According to r²SCAN+rVV10, LaSF(101) (P4/nmm) with a C(100) (Fd-3m) overlayer, lattice match 2 has a shortest distance across of 1.77 Å.
At the r²SCAN+rVV10 level, ZnP2(001) (P43212) with an In(110) (I4/mmm) overlayer shows a shortest distance across of 2.65 Å and an interface dipole of -0.0518 eV.